{"formula": "orthorhombic Ni3Ag5", "sg": "Cmmm, #65", "xc": "DFT-r2SCAN", "energy above the hull (EAH) [meV per atom]": 286, "cohesive energy [eV/atom]": 3.25, "DOS at the Fermi level [per eV per atom]": 0.69, "band-structure Sommerfeld coefficient γ_band [mJ/(mol K²)]": 12.96, "density [g/cm3]": 10.11}
{"formula": "ZrPdSi3", "sg": "P2/m", "xc": "DFT-r2SCAN", "energy above the hull (EAH) [meV per atom]": 98, "cohesive energy [eV/atom]": 5.29, "DOS at the Fermi level [per eV per atom]": 0.22, "band-structure Sommerfeld coefficient γ_band [mJ/(mol K²)]": 2.65, "density [g/cm3]": 5.67}
{"formula": "tetragonal Pd4Au3Sn", "sg": "I4/mmm, #139", "xc": "DFT-r2SCAN", "energy above the hull (EAH) [meV per atom]": 14, "cohesive energy [eV/atom]": 4.02, "DOS at the Fermi level [per eV per atom]": 0.37, "band-structure Sommerfeld coefficient γ_band [mJ/(mol K²)]": 6.96, "density [g/cm3]": 14.32, "E_form (SOC) [eV/atom]": -0.283}
{"formula": "tetragonal NpRh2Ge2", "sg": "I4/mmm, #139", "xc": "DFT-r2SCAN", "energy above the hull (EAH) [meV per atom]": 0.0, "cohesive energy [eV/atom]": 5.43, "DOS at the Fermi level [per eV per atom]": 0.45, "band-structure Sommerfeld coefficient γ_band [mJ/(mol K²)]": 5.35, "density [g/cm3]": 10.91, "E_form (SOC) [eV/atom]": -0.796}
{"formula": "orthorhombic BaRhGa2", "sg": "Pmmn, #59", "xc": "DFT-r2SCAN", "energy above the hull (EAH) [meV per atom]": 76, "cohesive energy [eV/atom]": 3.90, "DOS at the Fermi level [per eV per atom]": 0.63, "band-structure Sommerfeld coefficient γ_band [mJ/(mol K²)]": 5.92, "density [g/cm3]": 6.66}
{"formula": "Ca2Pt3AuSn4", "sg": "P-4m2", "xc": "DFT-r2SCAN", "energy above the hull (EAH) [meV per atom]": 60, "cohesive energy [eV/atom]": 4.49, "DOS at the Fermi level [per eV per atom]": 0.38, "band-structure Sommerfeld coefficient γ_band [mJ/(mol K²)]": 9.0, "density [g/cm3]": 9.76, "E_form (SOC) [eV/atom]": -0.705}
{"formula": "orthorhombic VMn2Si6", "sg": "C222, #21", "xc": "DFT-r2SCAN", "energy above the hull (EAH) [meV per atom]": 57, "cohesive energy [eV/atom]": 4.60, "DOS at the Fermi level [per eV per atom]": 0.10, "band-structure Sommerfeld coefficient γ_band [mJ/(mol K²)]": 2.07, "density [g/cm3]": 5.17}
{"formula": "Mo3Rh3Pt2", "sg": "Pmmm", "xc": "DFT-r2SCAN", "energy above the hull (EAH) [meV per atom]": 63, "cohesive energy [eV/atom]": 5.81, "DOS at the Fermi level [per eV per atom]": 0.78, "band-structure Sommerfeld coefficient γ_band [mJ/(mol K²)]": 14.72, "density [g/cm3]": 14.01, "E_form (SOC) [eV/atom]": -0.241}
{"formula": "tetragonal NiPd2Cu", "sg": "P4/mmm, #123", "xc": "DFT-r2SCAN", "energy above the hull (EAH) [meV per atom]": 43, "cohesive energy [eV/atom]": 4.21, "DOS at the Fermi level [per eV per atom]": 0.67, "band-structure Sommerfeld coefficient γ_band [mJ/(mol K²)]": 6.36, "density [g/cm3]": 10.63}
{"formula": "tetragonal MoIr3Al2", "sg": "P4/mmm, #123", "xc": "DFT-r2SCAN", "energy above the hull (EAH) [meV per atom]": 21, "cohesive energy [eV/atom]": 6.48, "DOS at the Fermi level [per eV per atom]": 0.19, "band-structure Sommerfeld coefficient γ_band [mJ/(mol K²)]": 2.64, "density [g/cm3]": 14.52, "E_form (SOC) [eV/atom]": -0.762}
{"formula": "tetragonal ordered Hf0.5Ti0.5CuGe2", "sg": "P4mm, #99", "xc": "DFT-r2SCAN", "energy above the hull (EAH) [meV per atom]": 14, "cohesive energy [eV/atom]": 4.67, "DOS at the Fermi level [per eV per atom]": 0.44, "band-structure Sommerfeld coefficient γ_band [mJ/(mol K²)]": 4.12, "density [g/cm3]": 8.62, "E_form (SOC) [eV/atom]": -0.373}
{"formula": "trigonal Ba3BiRu2O9", "sg": "P-3m1, #164", "xc": "DFT-r2SCAN", "energy above the hull (EAH) [meV per atom]": 16, "cohesive energy [eV/atom]": 5.13, "DOS at the Fermi level [per eV per atom]": 0.20, "band-structure Sommerfeld coefficient γ_band [mJ/(mol K²)]": 7.0, "density [g/cm3]": 7.42, "E_form (SOC) [eV/atom]": -1.997}